1. BiMnSe$_2$Br (No. 62): r2SCAN+rVV10 and PBEsol+U ν of the strongest IR band 118 cm⁻¹, intensity of the strongest IR band 395 km/mol, total integrated IR intensity 1443 km/mol, highest LO frequency of the IR-active modes 228 cm⁻¹
2. Ba$_2$TbSbO$_6$ (No. 225): r2SCAN ν of the strongest IR band 616 cm⁻¹, intensity of the strongest IR band 3146 km/mol, total integrated IR intensity 8279 km/mol, highest LO frequency of the IR-active modes 713 cm⁻¹
3. diopside (calcium magnesium metasilicate) (No. 15): r2SCAN ν of the strongest IR band 861 cm⁻¹, intensity of the strongest IR band 1066 km/mol, total integrated IR intensity 6940 km/mol, highest LO frequency of the IR-active modes 1136 cm⁻¹
4. BiMg$_2$VO$_6$ (No. 62): r2SCAN ν of the strongest IR band 757 cm⁻¹, intensity of the strongest IR band 1272 km/mol, total integrated IR intensity 7326 km/mol, highest LO frequency of the IR-active modes 970 cm⁻¹
5. Cs3SbS3 (P213): r2SCAN+rVV10 and r2SCAN ν of the strongest IR band 300 cm⁻¹, intensity of the strongest IR band 568 km/mol, total integrated IR intensity 1238 km/mol, highest LO frequency of the IR-active modes 342 cm⁻¹
6. AgBS$_2$ (No. 15): r2SCAN+rVV10 and r2SCAN ν of the strongest IR band 634 cm⁻¹, intensity of the strongest IR band 834 km/mol, total integrated IR intensity 1246 km/mol, highest LO frequency of the IR-active modes 723 cm⁻¹
7. BaDyFe$_4$O$_7$ (No. 1): r2SCAN+U and HSE06 ν of the strongest IR band 386 cm⁻¹, intensity of the strongest IR band 1255 km/mol, total integrated IR intensity 9106 km/mol, highest LO frequency of the IR-active modes 649 cm⁻¹
8. Y3Sb5O12 (I-43m): r2SCAN ν of the strongest IR band 442 cm⁻¹, intensity of the strongest IR band 6834 km/mol, total integrated IR intensity 18458 km/mol, highest LO frequency of the IR-active modes 702 cm⁻¹
9. SrCaMo$_2$O$_8$ (No. 119): r2SCAN ν of the strongest IR band 831 cm⁻¹, intensity of the strongest IR band 3278 km/mol, total integrated IR intensity 7244 km/mol, highest LO frequency of the IR-active modes 946 cm⁻¹
10. lanthanum sulfate (No. 15): r2SCAN ν of the strongest IR band 1058 cm⁻¹, intensity of the strongest IR band 1997 km/mol, total integrated IR intensity 13523 km/mol, highest LO frequency of the IR-active modes 1309 cm⁻¹
11. BaSrTiO$_4$ (No. 107): r2SCAN ν of the strongest IR band 47 cm⁻¹, intensity of the strongest IR band 5745 km/mol, total integrated IR intensity 9930 km/mol, highest LO frequency of the IR-active modes 656 cm⁻¹
12. Ca6AlN5 (P63/mcm): r2SCAN ν of the strongest IR band 351 cm⁻¹, intensity of the strongest IR band 2888 km/mol, total integrated IR intensity 10060 km/mol, highest LO frequency of the IR-active modes 829 cm⁻¹
13. Na$_2$PdH$_4$ (No. 139): r2SCAN ν of the strongest IR band 1604 cm⁻¹, intensity of the strongest IR band 2950 km/mol, total integrated IR intensity 3601 km/mol, highest LO frequency of the IR-active modes 1679 cm⁻¹
14. NaSr$_4$B$_3$N$_6$ (No. 229): r2SCAN ν of the strongest IR band 1714 cm⁻¹, intensity of the strongest IR band 5200 km/mol, total integrated IR intensity 9725 km/mol, highest LO frequency of the IR-active modes 1746 cm⁻¹
15. MgCdSn$_2$P$_4$ (No. 82): r2SCAN+rVV10 and r2SCAN ν of the strongest IR band 351 cm⁻¹, intensity of the strongest IR band 751 km/mol, total integrated IR intensity 2896 km/mol, highest LO frequency of the IR-active modes 377 cm⁻¹